BiGa₄Sb₃ (I4mm, #107) / rVV10 / volume of the unit cell (Z = 2): 437.8 Å³
ULiCsF₈ (I4̄, #82) / r2SCAN meta-GGA / volume of the unit cell: 390.9 Å³ / number of formula units Z: 2 / volume per atom: 17.77 Å³
TiO (P6₃/mmc, #194) / GFN1-xTB (tight binding) / volume of the unit cell (4 atoms): 40.03 Å³
NbV2S (Cmcm) / r2SCAN meta-GGA / volume of the unit cell (Z = 4): 218.7 Å³
NbAg4 (I4/m) / DFT (PBEsol) / volume of the unit cell (10 atoms): 167.4 Å³
CsCr2F6 (C2/m) / r2SCAN+U / volume of the unit cell: 579.2 Å³ / number of atoms in the cell: 36
LaAl2Ge2 (P-3m1) / DFT-LDA / volume of the unit cell (5 atoms): 107.4 Å³ / volume per atom: 21.48 Å³
IrTi₂ (I4/mmm, #139) / r2SCAN meta-GGA / volume of the unit cell (Z = 2): 91.75 Å³
Zn₃Cs₂S₄ (Ccce, #68) / HSE06 hybrid DFT / volume of the unit cell: 946.1 Å³ / number of formula units Z: 4
Ba2ZrTiO6 (P4/mmm) / AM05 / volume of the unit cell (10 atoms): 137.6 Å³
Hg2WO4 (C2/c) / rev-vdW-DF2 / volume of the unit cell: 462.7 Å³ / number of formula units Z: 4 / volume per atom: 16.52 Å³
Zr₃HfO₈ (P4̄m2, #115) / PET-OMAD-S (machine-learned potential) / volume of the unit cell: 132.4 Å³ / number of formula units Z: 1
PdCs₂Te₂ (Immm, #71) / PET-OMat-S (machine-learned potential) / volume of the unit cell (10 atoms): 395.9 Å³
Mg₂Cs₃H₇ (I4/mmm, #139) / r2SCAN meta-GGA / volume of the unit cell (Z = 2): 424.8 Å³
orthorhombic tridymite (SiO2) (C2221) / Vashishta (force field) / volume of the unit cell: 344.7 Å³ / number of atoms in the cell: 24
Mn₂Cr₂V₇Ta (I4mm, #107) / DFT (PBEsol) / volume of the unit cell (24 atoms): 302.1 Å³
CaZn3Al4 (P4/mmm) / PET-MAD-S 1.6 (machine-learned potential) / volume of the unit cell (8 atoms): 146.8 Å³ / volume per atom: 18.35 Å³
Pt₄PdS₅ (P4₂/mmc, #131) / r2SCAN meta-GGA / volume of the unit cell: 374.2 Å³ / number of formula units Z: 2 / volume per atom: 18.71 Å³
AlInPAs (Pmm2, #25) / r2SCAN meta-GGA / volume of the unit cell: 96.59 Å³ / number of formula units Z: 1 / volume per atom: 24.15 Å³
Co₇Si₁₂O₂₄Cl₁₄ (P3̄, #147) / r2SCAN+U+rVV10 / volume of the unit cell: 965.6 Å³ / number of atoms in the cell: 57
Bi₆AgBa₃Se₁₃ (P2₁/m, #11) / r2SCAN+rVV10 / volume of the unit cell: 1343 Å³ / number of formula units Z: 2
K₃O₄F (I4/mmm, #139) / DFT (PBEsol) / volume of the unit cell (Z = 2): 272.6 Å³
Li2HOI (Pnma) / RPBE / volume of the unit cell (Z = 4): 423.3 Å³ / volume per atom: 21.16 Å³
SnAu₅As₂ (Immm, #71) / DFT (PBEsol) / volume of the unit cell: 310.7 Å³ / number of formula units Z: 2